Computed values

HISS+SOC gives SrSn4Se5 (strontium tin selenide) (#71) a cell volume (Z = 2) of 559.2 Å³.
r²SCAN+rVV10 predicts that Ge2Si3C7 (#38) has a cell volume V of 324.1 Å³ and a number of formula units Z of 2.
HSE06 hybrid DFT gives SrZnOTe (#186) a unit-cell volume (Z = 2) of 188.9 Å³ and a volume per atom of 23.62 Å³.
r2SCAN meta-GGA predicts that CsAuSe (Cmcm) has a conventional cell volume of 442.0 Å³ and a number of formula units Z of 4.